First-principles data

Task: estimate the r2SCAN+SOC result for trigonal SnK2Sb2Se6 in P-3.
Answer: spin splitting ΔEVB 0.00 meV, valence-band spin-splitting constant 0.00 eV Å, magnitude of the conduction-band spin splitting 0.00 meV and spin-splitting strength α in the conduction band 0.00 eV Å

Q: What does r2SCAN+SOC give for K2NiF4-type Rb2MgF4 in I4/mmm?
A: The spin splitting ΔEVB is 0.00 meV, the valence-band spin-splitting constant is 0.00 eV Å, the magnitude of the conduction-band spin splitting is 0.00 meV and the spin-splitting strength α in the conduction band is 0.00 eV Å.

Task: estimate the r2SCAN+SOC result for rhombohedral Nb4Ag2O11 in R-3c.
Answer: spin splitting ΔEVB 0.00 meV, valence-band spin-splitting constant 0.00 eV Å, magnitude of the conduction-band spin splitting 0.00 meV and spin-splitting strength α in the conduction band 0.00 eV Å

Task: estimate the r2SCAN+SOC result for rhombohedral AgLi2SbBr6 in R3.
Answer: spin splitting ΔEVB 16 meV, valence-band spin-splitting constant 0.18 eV Å, magnitude of the conduction-band spin splitting 58 meV and spin-splitting strength α in the conduction band 0.23 eV Å

Q: What does r2SCAN+SOC give for trigonal Ac2ONF in P3m1?
A: The spin splitting ΔEVB is 530 meV and the magnitude of the conduction-band spin splitting is 0.00 meV.

Q: What does r2SCAN+SOC give for LiBiI4 in P2/m?
A: The spin splitting ΔEVB is 0.00 meV, the valence-band spin-splitting constant is 0.00 eV Å, the magnitude of the conduction-band spin splitting is 0.00 meV and the spin-splitting strength α in the conduction band is 0.00 eV Å.

Task: estimate the r2SCAN+SOC result for BaSrAg2Te2F2 in P4mm.
Answer: spin splitting ΔEVB 0.00 meV, magnitude of the conduction-band spin splitting 0.00 meV and spin-splitting strength α in the conduction band 0.12 eV Å

Q: What does r2SCAN+SOC give for monoclinic HfAu2Te3 in C2/m?
A: The spin splitting ΔEVB is 0.00 meV, the valence-band spin-splitting constant is 0.00 eV Å, the magnitude of the conduction-band spin splitting is 0.00 meV and the spin-splitting strength α in the conduction band is 0.00 eV Å.

Q: What does r2SCAN+SOC give for orthorhombic antimony(III) fluoride in Imm2?
A: The spin splitting ΔEVB is 10 meV, the magnitude of the conduction-band spin splitting is 130 meV and the spin-splitting strength α in the conduction band is 0.47 eV Å.

Task: estimate the r2SCAN+SOC result for monoclinic CaAsO2Cl in P21/m.
Answer: spin splitting ΔEVB 0.00 meV, valence-band spin-splitting constant 0.00 eV Å, magnitude of the conduction-band spin splitting 0.00 meV and spin-splitting strength α in the conduction band 0.00 eV Å

Task: estimate the r2SCAN+SOC result for C10H4CuN5O2 in P-1.
Answer: spin splitting ΔEVB 0.00 meV, valence-band spin-splitting constant 0.00 eV Å, magnitude of the conduction-band spin splitting 0.00 meV and spin-splitting strength α in the conduction band 0.00 eV Å

Task: estimate the r2SCAN+SOC result for monoclinic Sr3Ge2As4 in C2/c.
Answer: spin splitting ΔEVB 0.00 meV, valence-band spin-splitting constant 0.00 eV Å, magnitude of the conduction-band spin splitting 0.00 meV and spin-splitting strength α in the conduction band 0.00 eV Å